Calculated properties

Within r2SCAN+rVV10 with HSE06 band edges, a native Bi interstitial (Bi_i) in BaBi2O4 (#12) (remark: further charges may be stable) is found to have a (+/3+) thermodynamic transition level above the valence band edge of 2.18 eV and a (+/3+) thermodynamic transition level below the conduction band edge of 1.54 eV.

A Sn vacancy defect (Vac_Sn) in Ba6SnNb4O18 (#166) was studied in HSE06 (remark: further charges may be stable), where its (+/2+) thermodynamic transition level above the valence band edge equals 0.71 eV, its (+/2+) thermodynamic transition level below the conduction band edge equals 4.05 eV, its (4-/+) thermodynamic transition level above the valence band edge equals 1.29 eV and its (4-/+) thermodynamic transition level below the conduction band edge equals 3.48 eV.

Interstitial H in Y3ONS2 (C2/m) was studied in HSE06, where its (-/+) thermodynamic transition level above the valence band edge equals 2.42 eV and its (-/+) thermodynamic transition level below the conduction band edge equals 0.82 eV.

Within PBE0, a defect pair of an As-on-Si substitution and a Si vacancy defect (As_Si–Vac_Si) in α-quartz SiO2 (remark: As_Si–v_Si(-3) may not be converged; As_Si–v_Si(-5) can rearrange into a lower defect; the host may rearrange around As_Si–v_Si(-5); As_Si–v_Si(-5) may not be converged) is found to have a (5-/3-) thermodynamic transition level above the valence band edge of 7.30 eV.

Within DD-RSH-CAM, H in an interstitial position (H_i) in Ca2Al2O5 (#69) is found to have a (-/+) thermodynamic transition level above the valence band edge of 4.41 eV and a (-/+) thermodynamic transition level below the conduction band edge of 2.55 eV.

A Sb-on-Ge substitution (Sb_Ge) in La3CuGeSe7 (#173) was studied in r2SCAN+rVV10 with HSE06 band edges, where its (0/+) thermodynamic transition level above the valence band edge equals 1.11 eV, its (0/+) thermodynamic transition level below the conduction band edge equals 1.03 eV, its (-/0) thermodynamic transition level above the valence band edge equals 1.36 eV and its (-/0) thermodynamic transition level below the conduction band edge equals 0.79 eV.

Antisite Pd on the Bi sublattice (Pd_Bi) in Bi2PdZrO6 (#5) was studied in HSE06, where its (-/0) thermodynamic transition level above the valence band edge equals 0.26 eV, its (-/0) thermodynamic transition level below the conduction band edge equals 2.35 eV, its (2-/-) thermodynamic transition level above the valence band edge equals 0.92 eV, its (2-/-) thermodynamic transition level below the conduction band edge equals 1.70 eV, its (3-/2-) thermodynamic transition level above the valence band edge equals 2.44 eV and its (3-/2-) thermodynamic transition level below the conduction band edge equals 0.18 eV.

Within HSE06, an O vacancy defect (Vac_O) in ordered Ba0.75Sr0.25O (#65) (site 4i at 0 0.26 0) (remark: further charges may be stable) is found to have a (+/2+) thermodynamic transition level above the valence band edge of 2.33 eV and a (+/2+) thermodynamic transition level below the conduction band edge of 1.07 eV.

Within HSE06, a Hf-on-Sc substitution (Hf_Sc) in Sc2Te3 (#70) (site 16g at 0.12 0.12 0.04) is found to have a (0/+) thermodynamic transition level above the valence band edge of 0.61 eV and a (0/+) thermodynamic transition level below the conduction band edge of 0.00 eV.

Interstitial Cu in Cu2SiSe3 (Cc) was studied in r2SCAN with HSE06 band edges (remark: further charges may be stable), where its (-/+) thermodynamic transition level above the valence band edge equals 1.23 eV and its (-/+) thermodynamic transition level below the conduction band edge equals 0.16 eV.

A S-on-O substitution (S_O) in alpha-Ga2O3 (#167) was studied in DD-RSH-CAM (remark: further charges may be stable), where its (0/2+) thermodynamic transition level above the valence band edge equals 2.75 eV and its (0/2+) thermodynamic transition level below the conduction band edge equals 3.13 eV.

Within HSE06, a native Hg interstitial (Hg_i) in ordered Mg0.5Hg0.5Se (#156) (remark: further charges may be stable) is found to have a (0/2+) thermodynamic transition level above the valence band edge of 0.95 eV and a (0/2+) thermodynamic transition level below the conduction band edge of 0.19 eV.

Within r2SCAN, a defect pair of a Zr-on-Al substitution and H in an interstitial position (Zr_Al–H_i) in alpha-Al2O3 (#167) is found to have a (0/2+) thermodynamic transition level above the valence band edge of 3.36 eV, a (-/0) thermodynamic transition level above the valence band edge of 6.26 eV and a (2-/-) thermodynamic transition level above the valence band edge of 7.21 eV.

A N-on-O substitution (N_O) in Sr6Y2Al4O15 (#5) (site 2a at 0 0.5 0) was studied in HSE06, where its (0/+) thermodynamic transition level above the valence band edge equals 1.39 eV, its (0/+) thermodynamic transition level below the conduction band edge equals 4.34 eV, its (-/0) thermodynamic transition level above the valence band edge equals 2.21 eV and its (-/0) thermodynamic transition level below the conduction band edge equals 3.52 eV.

Antisite Zn on the S sublattice (Zn_S) in ordered Mg0.25Zn0.75S (#215) was studied in r2SCAN with HSE06 band edges (remark: further charges may be stable), where its (+/2+) thermodynamic transition level above the valence band edge equals 1.89 eV, its (+/2+) thermodynamic transition level below the conduction band edge equals 1.68 eV, its (0/+) thermodynamic transition level above the valence band edge equals 2.07 eV, its (0/+) thermodynamic transition level below the conduction band edge equals 1.50 eV, its (-/0) thermodynamic transition level above the valence band edge equals 3.07 eV and its (-/0) thermodynamic transition level below the conduction band edge equals 0.50 eV.

A Cu vacancy defect (Vac_Cu) in Cu2HgSnS4 (#121) was studied in r2SCAN with HSE06 band edges, where its (-/0) thermodynamic transition level above the valence band edge equals 0.03 eV and its (-/0) thermodynamic transition level below the conduction band edge equals 0.66 eV.